DFT results

r2SCAN meta-GGA predicts that the Zr-Ag-Au compound Zr4AgAu3 (P4mm, no. 99) has a bulk resistivity times mean free path along the axis where the product is largest of 19.0 ×10⁻¹⁶ Ω m².